Simulation summary

crystal, space group, method, result
Ca2CoF6, "P2_1/c, #14", r2SCAN+U, elastic stiffness C44 25.9 GPa; elastic stiffness C55 20.9 GPa; elastic stiffness C66 38.9 GPa; elastic stiffness C15 -10.4 GPa; elastic stiffness C25 3.0 GPa; elastic stiffness C35 -1.6 GPa
HfVO4, "C2/m, #12", r2SCAN+U, elastic stiffness C11 273 GPa; elastic stiffness C12 104 GPa; elastic stiffness C13 117 GPa; elastic stiffness C22 255 GPa; elastic stiffness C23 72.2 GPa; elastic stiffness C33 305 GPa